{"compound": "zirconium silicon telluride (ZrSiTe)", "space_group": "P4/nmm", "method": "r2SCAN+D4", "magnetic moment per formula unit [μB]": 0.00}
{"compound": "scandium chromium boride (ScCrB4)", "space_group": "Pmmm", "method": "DFT-PBE", "remark": "another spin order may be lower", "total magnetic moment per formula unit [μB]": 1.14}
{"compound": "WSb2Se5", "space_group": "R3m", "method": "r2SCAN+rVV10", "remark": "the magnetic order is undecided", "net moment per formula unit [μB]": 0.37}
{"compound": "lutetium niobate (LuNbO4)", "space_group": "I41/amd", "method": "DFT-r2SCAN", "magnetic moment [μB per formula unit]": 0.00}